Simulation summary

## CdBeSi₂P₄ [#82]
PBEsol results
conventional cell volume (Z = 2): 298.5 Å³